Simulation summary

* Ni3Mn on amorphous SiO2: r2SCAN with HSE06 band edges (remark: a learned potential made the glass; doubtful) Schottky barrier to the valence band 4.99 eV